Simulation summary

When S4Te2Ti3 (No. 12) is calculated with vdW-DF3-opt1, the cell volume V is 399.5 Å³ and the number of atoms in the cell is 18.

We ran PET-OMAD-S (machine-learned potential) on Li3Ga2 (R-3m) and found that its volume of the conventional unit cell (hexagonal axes) is 220.0 Å³ and its number of formula units Z is 3.

When B4V2W (No. 71) is calculated with GGA-PBE, the unit cell volume (14 atoms) is 125.4 Å³.

We ran r²SCAN on BiGaIr2S6 (P21/m) and found that its cell volume is 403.4 Å³ and its number of formula units Z is 2.

When Nb3ReS8 (No. 160) is calculated with DFT-LDA, the unit cell volume (hexagonal axes, Z = 3) is 631.9 Å³.

When B3CFeMn3 (No. 6) is calculated with r²SCAN, the cell volume is 66.82 Å³ and the number of atoms in the cell is 8.

We ran r2SCAN+D3(BJ) on In2SeS (P63mc) and found that its unit cell volume is 447.8 Å³ and its number of atoms in the cell is 16.

When Cs2AgCuBr5Cl (I4mm) is calculated with GGA-PBEsol, the unit cell volume is 592.8 Å³ and the number of formula units Z is 2.

We ran r²SCAN on Ba6Gd2O18Te3 (No. 71) and found that its cell volume V (58 atoms) is 903.6 Å³ and its volume per atom is 15.58 Å³.

When LiN4RuSr2 (No. 11) is calculated with r²SCAN, the unit cell volume (16 atoms) is 233.8 Å³.

When AlO3Ru (No. 221) is calculated with GGA-PBEsol, the volume of the conventional unit cell is 56.12 Å³, the number of formula units Z is 1 and the volume per atom is 11.22 Å³.

We ran r²SCAN on GePt2SiTi2 (No. 99) and found that its volume of the unit cell is 93.77 Å³ and its number of formula units Z is 1.